DFT results

Ca3Ga3Si2SbO14 in P321, No. 150, (0001) biaxial strain, ε = +1.5%
functional: DFT-PBEsol
energy relative to the unstrained cell: 2.625 meV/atom
mean in-plane stress, positive in tension: 2.487 GPa